DFT results

crystal & symmetry & functional & result \\
\hline
CoIrGe2 & P21 & r²SCAN & unit cell volume 110.4 Å³; number of atoms in the cell 8; volume per atom 13.80 Å³ \\
Cs2RbCoF5 & P4/mbm, tetragonal & PBE+U & unit cell volume 422.6 Å³; number of formula units Z 2 \\
Ba2ScAsS2O4 & I4/mmm, tetragonal & r²SCAN & unit cell volume 331.1 Å³; number of formula units Z 2 \\
Mg8Zn3O11 & R-3m & HSE & unit cell volume (hexagonal axes, 66 atoms) 621.1 Å³; volume per atom 9.410 Å³ \\
niobium monosulfide (NbS) & P-6m2, hexagonal & HSE & unit cell volume 30.49 Å³; number of formula units Z 1 \\
NiSnSb2 & R3m & LDA & unit cell volume (hexagonal axes, 12 atoms) 323.4 Å³; volume per atom 26.95 Å³ \\
Ga2AlP3 & Imm2, orthorhombic & PET-OMat-S (machine-learned potential) & unit cell volume 250.5 Å³; number of formula units Z 2; volume per atom 20.87 Å³ \\
VRu2Zn & P4/mmm, tetragonal & SCAN & unit cell volume (4 atoms) 52.43 Å³; volume per atom 13.11 Å³ \\
LiGdGeO4 & Pnma, orthorhombic & PBE+U & unit cell volume (28 atoms) 378.3 Å³ \\
CsLiS2 & Imm2, orthorhombic & HSE & unit cell volume 302.5 Å³; number of formula units Z 2 \\
Rb2Fe2Ge2O7 & Cm, monoclinic & PBE+U & unit cell volume (26 atoms) 355.4 Å³ \\
Nb3HfO8 & Pmmm & MACE-MPA-0 (machine-learned potential) & unit cell volume (Z = 1) 149.1 Å³ \\
MgCd2Se2S & P2_1, monoclinic & MACE-MPA-0 (machine-learned potential) & unit cell volume 333.8 Å³; number of atoms in the cell 12 \\
Sr2PtAuGa12 & I4/mmm, tetragonal & r²SCAN & unit cell volume 631.6 Å³; number of atoms in the cell 32; volume per atom 19.74 Å³ \\
Nb2Rh2GaBi & I-42d & HSE12s & unit cell volume 450.2 Å³; number of formula units Z 4 \\
TaNi3 & Fmmm & MACE-MPA-0 (machine-learned potential) & unit cell volume 199.5 Å³; number of formula units Z 4; volume per atom 12.47 Å³ \\
La4AsPBr4 & C2/m, monoclinic & BEEF-vdW & unit cell volume (Z = 2) 678.5 Å³ \\
Nb4CN3 & P3m1 & LDA & unit cell volume (16 atoms) 170.4 Å³ \\
Ba2ZrSnO6 & Fm-3m, cubic & GGA-PBE & unit cell volume (40 atoms) 592.5 Å³ \\
strontium scandate (SrSc2O4) & P2_1/m, monoclinic & AM05 & unit cell volume 191.9 Å³; number of atoms in the cell 14; volume per atom 13.71 Å³ \\
YNiSi & P4/nmm, tetragonal & BEEF-vdW & unit cell volume 106.9 Å³; number of atoms in the cell 6 \\
K3FeO4 & Fmm2 & r²SCAN+U & unit cell volume 547.8 Å³; number of formula units Z 4 \\
Mg2AgHg3 & R-3m & GGA-PBEsol & unit cell volume (hexagonal axes, 18 atoms) 383.3 Å³; volume per atom 21.30 Å³ \\
orthorhombic barium carbonate & Pnma, orthorhombic & r²SCAN+rVV10 & unit cell volume 298.2 Å³; number of atoms in the cell 20 \\
PtGa & Pnma, orthorhombic & r²SCAN & unit cell volume (8 atoms) 133.6 Å³ \\
PbZnTe2 & R-3m, rhombohedral & LDA & unit cell volume (hexagonal axes, Z = 3) 329.2 Å³ \\
BaSr2Sc6Zr6Sb6S3 & Immm, orthorhombic & r²SCAN & unit cell volume (Z = 2) 1176 Å³ \\
Sc3PSe2 & C2/c, monoclinic & MACE-MPA-0 (machine-learned potential) & unit cell volume 477.2 Å³; number of formula units Z 4 \\
Si3Ge & P-4m2, tetragonal & GGA-PBE & unit cell volume 84.59 Å³; number of atoms in the cell 4; volume per atom 21.15 Å³ \\
bcc elemental silver & - & MACE-MPA-0 (machine-learned potential) & unit cell volume (2 atoms) 36.52 Å³; volume per atom 18.26 Å³ \\
Ti2CuBi3 & P-4m2, tetragonal & r²SCAN & unit cell volume (6 atoms) 130.0 Å³; volume per atom 21.67 Å³ \\
chalcopyrite ZnSiSb2 & - & GGA-PBEsol & unit cell volume 432.8 Å³; number of atoms in the cell 16 \\